Computed values

| formula | space group | system | theory | ML-potential energy change for the most favourable interchange of two atoms (ML-relaxed cells, not DFT-relaxed) [eV] | lowest alternative site-ordering energy with the crystal as zero, by MLIP on cells optimised with the MLIP and not DFT (smallest cells, or any cell when clearly below zero) [meV atom⁻¹] |
|---|---|---|---|---|---|
| Ir4Si3As | Cmc21 | pair: As Si | a learned potential | 0.07 | 1 |